{"formula": "Ta3NbMo3Pt", "sg": "Pmmm", "xc": "r2SCAN", "average distance between Ta and its 8 nearest neighbours [Å]": 2.778}